{"formula": "CdHgZn2Se4", "sg": "R3m", "xc": "EV93", "conduction-band effective mass [m_0]": 0.09}
{"formula": "Rb3Dy3HfSe8", "sg": "R-3m", "xc": "r²SCAN+rVV10", "conduction-band effective mass [m_0]": 0.61}
{"formula": "HfTi2SiC4", "sg": "P3m1", "xc": "TM", "conduction-band effective mass [m_0]": 0.67}
{"formula": "SrCu2Se2", "sg": "Fddd", "xc": "r²SCAN", "conduction-band effective mass [m_0]": 0.16}
{"formula": "BeZn2STe2", "sg": "P63mc", "xc": "GGA-PBEsol", "conduction-band effective mass [m_0]": 0.16}
{"formula": "BaSr2Te2S", "sg": "C2/c", "xc": "LDA", "remark": "doubtful", "conduction-band effective mass [m_0]": 0.39}
{"formula": "Ca5Al2Si2N8", "sg": "Pbcn", "xc": "r²SCAN", "conduction-band effective mass [m_0]": 1.30}
{"formula": "Y2NbVSe8", "sg": "I-4", "xc": "vdW-DF", "conduction-band effective mass [m_0]": 1.31}
{"formula": "Al2S2Se", "sg": "Imm2", "xc": "HLE16", "conduction-band effective mass [m_0]": 0.42}
{"formula": "Ba2TiOS3", "sg": "Immm", "xc": "r²SCAN", "remark": "doubtful", "conduction-band effective mass [m_0]": 1.06}
{"formula": "C17H23NO4", "sg": "P1", "xc": "r²SCAN+rVV10", "conduction-band effective mass [m_0]": 2.20}
{"formula": "TbH2Br", "sg": "R-3m", "xc": "r²SCAN+rVV10", "conduction-band effective mass [m_0]": 0.79}